{"formula": "Na4PrEr3S8", "sg": "R-3m", "xc": "DFT-r2SCAN", "unit cell volume (hexagonal axes, Z = 3) [Å³]": 1096}
{"formula": "BaSrLaWO6", "sg": "P222", "xc": "r2SCAN+U", "unit-cell volume [Å³]": 624.0, "number of atoms in the cell": 40}
{"formula": "39R-SiC", "xc": "Vashishta (force field)", "unit cell volume (hexagonal axes, Z = 39) [Å³]": 804.6}
{"formula": "AsOF", "sg": "Pna2_1", "xc": "rVV10", "remark": "doubtful: it relaxed to a cell whose proportions differ from the given one's by over 8%", "unit cell volume (12 atoms) [Å³]": 198.6}
{"formula": "Ni6AlSi", "sg": "P4/mmm", "xc": "optB88-vdW", "conventional cell volume [Å³]": 88.22, "number of atoms in the cell": 8, "volume per atom [Å³]": 11.03}
{"formula": "C6H4N2O4", "sg": "P2_1/c", "xc": "PET-OMAD-S+D3(BJ) (machine-learned potential)", "volume of the unit cell (32 atoms) [Å³]": 324.1, "volume per atom [Å³]": 10.13}
{"formula": "Cd2RhNpO8", "sg": "Cmmm", "xc": "DFT-r2SCAN", "cell volume V (Z = 2) [Å³]": 317.0, "volume per atom [Å³]": 13.21}
{"formula": "Ti2TaCrN3", "sg": "C2/m", "xc": "DFT-PBEsol", "unit cell volume [Å³]": 144.0, "number of atoms in the cell": 14}
{"formula": "NiAuCu2", "sg": "R3m", "xc": "EAM (force field)", "unit cell volume (hexagonal axes) [Å³]": 159.5, "number of atoms in the cell": 12}
{"formula": "Pu2Pt3Au", "sg": "R-3m", "xc": "DFT-PBE", "unit cell volume (hexagonal axes, Z = 3) [Å³]": 355.5}
{"formula": "Ca2AuGa3", "sg": "Cm", "xc": "r2SCAN+SOC", "unit cell volume [Å³]": 252.4, "number of atoms in the cell": 12, "volume per atom [Å³]": 21.04}
{"formula": "WMo7Br16Cl8", "sg": "Cm", "xc": "r2SCAN+U+rVV10", "unit cell volume [Å³]": 1828, "number of formula units Z": 2, "volume per atom [Å³]": 28.56}
{"formula": "AuSn3", "sg": "I4/mmm", "xc": "DFT-r2SCAN", "cell volume V (Z = 2) [Å³]": 206.3, "volume per atom [Å³]": 25.79}
{"formula": "WTeO6", "sg": "P2_1/c", "xc": "r2SCAN+U", "conventional cell volume (Z = 2) [Å³]": 193.0}
{"formula": "Ti4ZrV3Ge4", "sg": "I-42m", "xc": "DFT-PBEsol", "volume of the unit cell [Å³]": 371.1, "number of atoms in the cell": 24}
{"formula": "Ni2CoSn", "sg": "F-43m", "xc": "WC", "remark": "not the ground state", "unit cell volume [Å³]": 200.5, "number of formula units Z": 4, "volume per atom [Å³]": 12.53}
{"formula": "Sr2Ti2O5Cl2", "sg": "I4/mmm", "xc": "r2SCAN+rVV10", "volume of the conventional unit cell (Z = 2) [Å³]": 358.2}
{"formula": "CsNaLiGaAs2", "sg": "Pbcm", "xc": "DFT-r2SCAN", "conventional cell volume (24 atoms) [Å³]": 607.9}
{"formula": "PtSe2", "sg": "R-3m", "xc": "r2SCAN+rVV10", "volume of the unit cell (hexagonal axes) [Å³]": 397.2, "number of formula units Z": 6}
{"formula": "CuMn2S4", "sg": "Fd-3m", "xc": "DFT-r2SCAN", "volume of the conventional unit cell [Å³]": 968.8, "number of atoms in the cell": 56, "volume per atom [Å³]": 17.30}
{"formula": "BaCrSb2", "sg": "I4/mmm", "xc": "CHGNet 0.3.0 (machine-learned potential)", "remark": "doubtful: it relaxed to a cell whose proportions differ from the given one's by over 8%", "unit cell volume [Å³]": 486.8, "number of formula units Z": 4}
{"formula": "NbN", "sg": "P-62m", "xc": "OFR2", "unit cell volume (Z = 3) [Å³]": 68.15}
{"formula": "Ba2SrTe4", "sg": "C2/m", "xc": "r2SCAN+rVV10", "cell volume V [Å³]": 581.3, "number of formula units Z": 2, "volume per atom [Å³]": 41.52}
{"formula": "Pt3Mg3ZnSn", "sg": "Pmm2", "xc": "PET-OMat-S (machine-learned potential)", "cell volume [Å³]": 137.9, "number of formula units Z": 1}